Calculated properties

At the r²SCAN + spin-orbit coupling level, hole carriers in Sr₃Ga₃Ge₂NbO₁₄ (space group P321) (remark: The holes are so heavy that they may hop rather than move in bands, which the calculation assumes) shows a Seebeck coefficient α for a doping density of 1e+18/cm³ at 300 K of 753 μV/K, a Seebeck coefficient α for a doping density of 1e+19/cm³ at 300 K of 555 μV/K, a Seebeck coefficient α for a doping density of 1e+20/cm³ at 300 K of 358 μV/K and a Seebeck coefficient α for a doping density of 1e+21/cm³ at 300 K of 166 μV/K.
At the HSE06 + spin-orbit coupling level, electrons in AgMg2F5 (space group Cmcm) shows a Seebeck coefficient α for a doping density of 1e+18/cm³ at 300 K of -422 μV/K, a Seebeck coefficient α for a doping density of 1e+19/cm³ at 300 K of -230 μV/K and a Seebeck coefficient α for a doping density of 1e+20/cm³ at 300 K of -78 μV/K.
At the r²SCAN + spin-orbit coupling level, holes in Ca3Ga2As4 (space group Pnnm) (remark: The undoped crystal's own electrons and holes change the coefficient by 10 μV/K or more up to 10¹⁸ per cm³ at 600 K and up to 10¹⁹ at 900 K, and the second set's often at heavier doping and lower temperature too. Those values, of which some even have their sign reversed, hang on the gap, and on giving electrons and holes the same relaxation time. r2SCAN usually makes a gap too narrow. HSE06 gives these bands a gap of 0.77 eV) shows a Seebeck coefficient α for a doping density of 1e+18/cm³ at 300 K of 339 μV/K, a Seebeck coefficient α for a doping density of 1e+19/cm³ at 300 K of 172 μV/K, a Seebeck coefficient α for a doping density of 1e+20/cm³ at 300 K of 84 μV/K and a Seebeck coefficient α for a doping density of 1e+21/cm³ at 300 K of 35 μV/K.
At the r²SCAN + spin-orbit coupling level, electrons in NaAsF6 (space group Fm-3m) shows a Seebeck coefficient α for a doping density of 1e+18/cm³ at 300 K of -476 μV/K, a Seebeck coefficient α for a doping density of 1e+19/cm³ at 300 K of -281 μV/K, a Seebeck coefficient α for a doping density of 1e+20/cm³ at 300 K of -112 μV/K and a Seebeck coefficient α for a doping density of 1e+21/cm³ at 300 K of -28 μV/K.
At the r²SCAN + spin-orbit coupling level, electron transport in CaSiF₆ (calcium hexafluorosilicate) (space group Fm3̄m) shows a Seebeck coefficient α for a doping density of 1e+18/cm³ at 300 K of -435 μV/K, a Seebeck coefficient α for a doping density of 1e+19/cm³ at 300 K of -242 μV/K and a Seebeck coefficient α for a doping density of 1e+20/cm³ at 300 K of -85 μV/K.
According to HSE06 + spin-orbit coupling, hole carriers in Ba₃Ga₄O₉ (space group P1̄) (remark: The holes are so heavy that they may hop rather than move in bands, which the calculation assumes) has a Seebeck coefficient α for a doping density of 1e+18/cm³ at 300 K of 727 μV/K, a Seebeck coefficient α for a doping density of 1e+19/cm³ at 300 K of 528 μV/K, a Seebeck coefficient α for a doping density of 1e+20/cm³ at 300 K of 330 μV/K and a Seebeck coefficient α for a doping density of 1e+21/cm³ at 300 K of 137 μV/K.
At the r²SCAN + spin-orbit coupling level, electron transport in Ca₂VO₃(AsO₄) (space group Cm) (remark: The electrons are so heavy that they may hop rather than move in bands, which the calculation assumes) shows a Seebeck coefficient α for a doping density of 1e+18/cm³ at 300 K of -804 μV/K, a Seebeck coefficient α for a doping density of 1e+19/cm³ at 300 K of -606 μV/K, a Seebeck coefficient α for a doping density of 1e+20/cm³ at 300 K of -408 μV/K and a Seebeck coefficient α for a doping density of 1e+21/cm³ at 300 K of -215 μV/K.
According to HSE06 + spin-orbit coupling, electron transport in C₂H₃KN₈O₂ (space group P1̄) has a Seebeck coefficient α for a doping density of 1e+18/cm³ at 300 K of -640 μV/K, a Seebeck coefficient α for a doping density of 1e+19/cm³ at 300 K of -441 μV/K and a Seebeck coefficient α for a doping density of 1e+20/cm³ at 300 K of -246 μV/K.
According to HSE06 + spin-orbit coupling, holes in Zn4(P2S6)3 (space group C2/m) has a Seebeck coefficient α for a doping density of 1e+18/cm³ at 300 K of 593 μV/K, a Seebeck coefficient α for a doping density of 1e+19/cm³ at 300 K of 395 μV/K, a Seebeck coefficient α for a doping density of 1e+20/cm³ at 300 K of 202 μV/K and a Seebeck coefficient α for a doping density of 1e+21/cm³ at 300 K of 44 μV/K.
At the HSE level, holes in HoAgSn (space group P63mc) shows a Seebeck coefficient α for a doping density of 1e+18/cm³ at 300 K of -10 μV/K, a Seebeck coefficient α for a doping density of 1e+19/cm³ at 300 K of -10 μV/K, a Seebeck coefficient α for a doping density of 1e+20/cm³ at 300 K of -10 μV/K and a Seebeck coefficient α for a doping density of 1e+21/cm³ at 300 K of 6 μV/K.
According to r²SCAN + spin-orbit coupling, electron transport in CsBF₄ (cesium tetrafluoroborate) (space group Pnma) has a Seebeck coefficient α for a doping density of 1e+18/cm³ at 300 K of -416 μV/K, a Seebeck coefficient α for a doping density of 1e+19/cm³ at 300 K of -224 μV/K and a Seebeck coefficient α for a doping density of 1e+20/cm³ at 300 K of -74 μV/K.
At the HSE06 + spin-orbit coupling level, hole carriers in Ba₂ZnF₆ (space group I4/mmm) shows a Seebeck coefficient α for a doping density of 1e+18/cm³ at 300 K of 791 μV/K, a Seebeck coefficient α for a doping density of 1e+19/cm³ at 300 K of 593 μV/K, a Seebeck coefficient α for a doping density of 1e+20/cm³ at 300 K of 395 μV/K and a Seebeck coefficient α for a doping density of 1e+21/cm³ at 300 K of 200 μV/K.
At the HSE06 + spin-orbit coupling level, hole carriers in CuCdAlTe₃ (space group Cm) shows a Seebeck coefficient α for a doping density of 1e+18/cm³ at 300 K of 397 μV/K, a Seebeck coefficient α for a doping density of 1e+19/cm³ at 300 K of 214 μV/K, a Seebeck coefficient α for a doping density of 1e+20/cm³ at 300 K of 91 μV/K and a Seebeck coefficient α for a doping density of 1e+21/cm³ at 300 K of 29 μV/K.
According to HSE06 + spin-orbit coupling, hole carriers in Ca(BF₄)₂ (calcium tetrafluoroborate) (space group C2/m) (remark: The holes are so heavy that they may hop rather than move in bands, which the calculation assumes) has a Seebeck coefficient α for a doping density of 1e+18/cm³ at 300 K of 817 μV/K, a Seebeck coefficient α for a doping density of 1e+19/cm³ at 300 K of 619 μV/K, a Seebeck coefficient α for a doping density of 1e+20/cm³ at 300 K of 421 μV/K and a Seebeck coefficient α for a doping density of 1e+21/cm³ at 300 K of 225 μV/K.
According to r²SCAN + spin-orbit coupling, hole carriers in Sr₅Ge₂N₆ (space group C2/c) has a Seebeck coefficient α for a doping density of 1e+18/cm³ at 300 K of 599 μV/K, a Seebeck coefficient α for a doping density of 1e+19/cm³ at 300 K of 401 μV/K and a Seebeck coefficient α for a doping density of 1e+20/cm³ at 300 K of 207 μV/K.
According to HSE06 + spin-orbit coupling, hole carriers in Ti₃Sn₇O₂₀ (space group Cmmm) has a Seebeck coefficient α for a doping density of 1e+18/cm³ at 300 K of 543 μV/K, a Seebeck coefficient α for a doping density of 1e+19/cm³ at 300 K of 346 μV/K, a Seebeck coefficient α for a doping density of 1e+20/cm³ at 300 K of 161 μV/K and a Seebeck coefficient α for a doping density of 1e+21/cm³ at 300 K of 53 μV/K.
According to HSE06 + spin-orbit coupling, hole carriers in K₂NaBP₂ (space group C2/m) has a Seebeck coefficient α for a doping density of 1e+18/cm³ at 300 K of 602 μV/K, a Seebeck coefficient α for a doping density of 1e+19/cm³ at 300 K of 405 μV/K, a Seebeck coefficient α for a doping density of 1e+20/cm³ at 300 K of 217 μV/K and a Seebeck coefficient α for a doping density of 1e+21/cm³ at 300 K of 58 μV/K.
At the r²SCAN + spin-orbit coupling level, electron transport in tetragonal stannous fluoride shows a Seebeck coefficient α for a doping density of 1e+18/cm³ at 300 K of -548 μV/K, a Seebeck coefficient α for a doping density of 1e+19/cm³ at 300 K of -352 μV/K, a Seebeck coefficient α for a doping density of 1e+20/cm³ at 300 K of -171 μV/K and a Seebeck coefficient α for a doping density of 1e+21/cm³ at 300 K of -66 μV/K.
At the HSE06 + spin-orbit coupling level, hole carriers in BaMgBiF (space group P4/nmm) shows a Seebeck coefficient α for a doping density of 1e+18/cm³ at 300 K of 451 μV/K, a Seebeck coefficient α for a doping density of 1e+19/cm³ at 300 K of 253 μV/K, a Seebeck coefficient α for a doping density of 1e+20/cm³ at 300 K of 73 μV/K and a Seebeck coefficient α for a doping density of 1e+21/cm³ at 300 K of 39 μV/K.
According to HSE06 + spin-orbit coupling, electron transport in CsAlF₄·2H₂O (space group C2/c) has a Seebeck coefficient α for a doping density of 1e+18/cm³ at 300 K of -405 μV/K, a Seebeck coefficient α for a doping density of 1e+19/cm³ at 300 K of -214 μV/K and a Seebeck coefficient α for a doping density of 1e+20/cm³ at 300 K of -69 μV/K.
At the HSE06 + spin-orbit coupling level, electron transport in In₇RhGeO₈ (space group F4̄3m) shows a Seebeck coefficient α for a doping density of 1e+18/cm³ at 300 K of -292 μV/K, a Seebeck coefficient α for a doping density of 1e+19/cm³ at 300 K of -120 μV/K and a Seebeck coefficient α for a doping density of 1e+20/cm³ at 300 K of -32 μV/K.
According to r²SCAN + spin-orbit coupling, electron transport in DyIr₃B₂ (space group P6/mmm) (remark: The undoped crystal's own electrons and holes change the coefficient by 10 μV/K or more up to 10²¹ per cm³ at 300 K, up to 10²¹ at 600 K and up to 10²¹ at 900 K, and the second set's often at heavier doping and lower temperature too. Those values hang on the overlap, and on giving electrons and holes the same relaxation time. r2SCAN can close a real gap. In the DFT code and without spin-orbit coupling, HSE06 gives these bands no gap) has a Seebeck coefficient α for a doping density of 1e+18/cm³ at 300 K of -11 μV/K, a Seebeck coefficient α for a doping density of 1e+19/cm³ at 300 K of -11 μV/K, a Seebeck coefficient α for a doping density of 1e+20/cm³ at 300 K of -11 μV/K and a Seebeck coefficient α for a doping density of 1e+21/cm³ at 300 K of -13 μV/K.
According to HSE06 + spin-orbit coupling, electron transport in Cu₃AsO₄ (space group P4̄3m) has a Seebeck coefficient α for a doping density of 1e+18/cm³ at 300 K of -358 μV/K, a Seebeck coefficient α for a doping density of 1e+19/cm³ at 300 K of -174 μV/K and a Seebeck coefficient α for a doping density of 1e+20/cm³ at 300 K of -50 μV/K.
At the r²SCAN + spin-orbit coupling level, electron transport in PtGeO₄ (space group C2/m) shows a Seebeck coefficient α for a doping density of 1e+18/cm³ at 300 K of -483 μV/K, a Seebeck coefficient α for a doping density of 1e+19/cm³ at 300 K of -288 μV/K, a Seebeck coefficient α for a doping density of 1e+20/cm³ at 300 K of -118 μV/K and a Seebeck coefficient α for a doping density of 1e+21/cm³ at 300 K of -59 μV/K.